Simulation summary

Within HSE06 hybrid DFT, C4H6ClN3O4 (space group P21/c) is found to have a calculated minimum vertical gap between the valence and conduction bands of 4.25 eV and a calculated E_gap with SO coupling of 4.11 eV.